Calculated properties

When the point defect Mo_Te in a-Te33.33O66.67 (at.%) is calculated with HSE06 (remark: this method missed its lab check; a learned potential made the glass; only 2 of 6 sites gave a value), the standard deviation over sites of the vertical charge transition level above the VBM, charge 0 to -1 is 0.01 eV. When manganese platinum selenide (Mn2PtSe6) (C2/m) is calculated with r2SCAN+rVV10, the Vzz at the Mn nucleus is 0.52 ×10²¹ V/m², the electric field gradient asymmetry η at the manganese nucleus is 0.03, the unsigned quadrupole coupling constant (QCC) of Mn is 4.15 MHz and the maximum manganese nuclear quadrupole resonance (NQR) frequency is 1.24 MHz. When Na2Mn(AsO4)(CO3) (P21/m) is calculated with r2SCAN+U shifted to the HSE06 gap, the refractive index n at 11° from [100] (λ = 589 nm) is 1.65, the b-axis refractive index at 589 nm is 1.88 and the 589 nm refractive index for polarization 11° off the c-axis is 1.94. When cerium neptunium zirconium nitride (Ce2NpZrN6) (P2_1/c) is calculated with r²SCAN, the distance to the convex hull is 27 meV atom⁻¹, the cohesive energy is 6.23 eV atom⁻¹, the ρ_calc is 8.30 g/cm3 and the ΔEf with SOC is -1.594 eV atom⁻¹. We ran r2SCAN+DMFT at 600 K with a fixed double counting on the Mn-Ir compound MnIr4 (I4/m) (double counting: fixed, kelvin: 600) and found that its minimum of the magnetic-ion character at the VBM and at the CBM (DMFT, 0 if gapless or if the gap is set by a wide band) is 0.00 %. When nickel palladium phosphide (Ni2PdP) (Cmcm) is calculated with r²SCAN, the volume per atom is 12 A^3/atom. We ran r²SCAN on the Sc-Ga-Al compound Sc6GaAl2 (P4_2/mnm) and found that its paramagnetic Curie temperature θp is 30 K. When Ag2ClF2 (Fddd) is calculated with r²SCAN, the mh* (∥ b) is 1.4 m_e, the hole effective mass along the a axis is 2.4 m_e and the m*h,∥c is 15 m_e.